First-principles data

crystal; symmetry; functional; result
CaSbSe3; R-3; PBE+D3(BJ); "unit cell volume (hexagonal axes) 864.5 Å³; number of formula units Z 6; volume per atom 28.82 Å³"
monoclinic CsRb3RhO4 (cesium rubidium rhodium oxide); Cm, #8; HSE06; unit cell volume (Z = 2) 406.9 Å³
Ir2GeSi; P4/nmm; r²SCAN; "cell volume V 116.2 Å³; number of formula units Z 2"
tetragonal Gd2WBC; P42/mnm, #136; PBE+U; "conventional cell volume 355.8 Å³; number of formula units Z 4; volume per atom 17.79 Å³"